## Rb₂PtC₂ [No. 164]
r²SCAN shifted to the HSE06 gap results
direct optical absorption onset E_onset at 10 μm⁻¹: 1.84 eV
maximum theoretical PV efficiency for a 0.5-micrometer-thick absorber (direct absorption only): 27.3 %

## CsMg₄As₃ [No. 123]
DFT (r2SCAN) results
remark: without LO-TO splitting
top zone-centre optical mode: 316 cm⁻¹